Simulation summary

PBEsol predicts that Pb2Zn2S3Te [Amm2, no. 38] has a cell volume V of 431.0 Å³, a number of formula units Z of 2 and a volume per atom of 26.94 Å³.
HSE06 predicts that RbNa2CuO2 [Pnnm, no. 58] has a unit cell volume of 216.9 Å³ and a number of atoms in the cell of 12.
PET-OMat-S (machine-learned potential) gives Mn2IrGe [P4/mmm, no. 123] a volume of the conventional unit cell (4 atoms) of 53.62 Å³.
r2SCAN gives Hg6MgS2Se5 [R3m, no. 160] a conventional cell volume (hexagonal axes) of 1178 Å³ and a number of atoms in the cell of 42.
PET-OMat-S+D3(BJ) (machine-learned potential) predicts that Be2SnZn2S5 [Imm2, no. 44] has a volume of the conventional unit cell of 370.7 Å³, a number of atoms in the cell of 20 and a volume per atom of 18.53 Å³.
SevenNet-0 (machine-learned potential) gives La2MnRu3As4 [P-4m2, no. 115] a unit-cell volume (10 atoms) of 190.7 Å³ and a volume per atom of 19.07 Å³.
r2SCAN+D3(BJ) gives ZrNb2WS8 [Pmm2] a unit cell volume (Z = 1) of 237.1 Å³.
r2SCAN+rVV10 predicts that Sr2CaPd3Sb4 [P-4m2, no. 115] has a unit cell volume of 252.5 Å³ and a number of formula units Z of 1.
SevenNet-0 (machine-learned potential) gives hexagonal sodium bismuthide [P63/mmc, no. 194] a cell volume (Z = 2) of 255.2 Å³.
PBEsol gives LaY2Cu [P4mm, no. 99] a unit cell volume (4 atoms) of 107.6 Å³ and a volume per atom of 26.90 Å³.
rev-vdW-DF2 gives tetragonal double perovskite Sr2GaSbO6 a conventional cell volume of 248.6 Å³, a number of formula units Z of 2 and a volume per atom of 12.43 Å³.
PBE gives CdTl2Te4 [I-4, no. 82] a unit cell volume of 527.7 Å³ and a number of formula units Z of 2.
PET-OMAD-S (machine-learned potential) predicts that barium [Cmcm, no. 63] has a unit cell volume (4 atoms) of 230.8 Å³.
PBEsol gives V2GaC [P63/mmc, no. 194] a volume of the unit cell of 92.87 Å³ and a number of formula units Z of 2.
r2SCAN+rVV10 predicts that ferroelectric cesium dihydrogen phosphate has a volume of the unit cell of 225.3 Å³ and a number of formula units Z of 2.
r2SCAN predicts that VFeB6 [Pmn21, no. 31] has a unit-cell volume (64 atoms) of 472.3 Å³.
r2SCAN predicts that Mg2Ir3Sb [P-3m1, no. 164] has a cell volume V of 92.22 Å³, a number of atoms in the cell of 6 and a volume per atom of 15.37 Å³.
r2SCAN+SOC gives In2TlAl2Sb5 [Imm2, no. 44] a volume of the conventional unit cell (Z = 2) of 660.8 Å³.
r2SCAN+rVV10 predicts that AuGaI3Br [P1] has a conventional cell volume of 223.4 Å³ and a number of formula units Z of 1.
SevenNet-0 (machine-learned potential) predicts that La2Ti3AuSi4 [P-4m2, no. 115] has a conventional cell volume of 197.9 Å³, a number of atoms in the cell of 10 and a volume per atom of 19.79 Å³.
rVV10 predicts that ScBiSb2Se6 [Cm, no. 8] has a unit-cell volume of 559.1 Å³, a number of formula units Z of 2 and a volume per atom of 27.95 Å³.
PBEsol predicts that CsRbNaScF6 [F-43m, no. 216] has a conventional cell volume (40 atoms) of 657.6 Å³.
r2SCAN+rVV10 gives C11H12N2O [P21, no. 4] a cell volume V of 454.5 Å³ and a number of atoms in the cell of 52.
PBE predicts that TiNi2AuZn2 [P4mm, no. 99] has a cell volume V (6 atoms) of 83.29 Å³ and a volume per atom of 13.88 Å³.
r2SCAN+rVV10 predicts that Sr3BiI3 [Pm-3m, no. 221] has a unit cell volume (Z = 1) of 297.5 Å³.
PET-OMat-S (machine-learned potential) predicts that ordered Cd0.5Zn0.5Te [P3m1, no. 156] has a unit cell volume of 131.5 Å³, a number of atoms in the cell of 4 and a volume per atom of 32.88 Å³.
PET-MAD-S 1.6 (machine-learned potential) predicts that CaMg2ZnN [P4/mmm, no. 123] has a unit-cell volume of 88.43 Å³ and a number of atoms in the cell of 5.
PET-OMat-S (machine-learned potential) predicts that Hf4CN [I-4m2, no. 119] has a volume of the unit cell of 194.9 Å³ and a number of atoms in the cell of 12.
PBEsol predicts that InGaAl2P4 [P-42m, no. 111] has a cell volume V (8 atoms) of 173.2 Å³.
SevenNet-0 (machine-learned potential) gives SnSb3 [I4/mmm, no. 139] a unit-cell volume (8 atoms) of 240.2 Å³.
r2SCAN gives Ca3MgHfSi3O12 [Ia-3, no. 206] a unit cell volume of 1822 Å³, a number of formula units Z of 8 and a volume per atom of 11.39 Å³.
PBEsol predicts that CsAgCdSe2 [I-4m2, no. 119] has a unit cell volume (Z = 2) of 277.7 Å³ and a volume per atom of 27.77 Å³.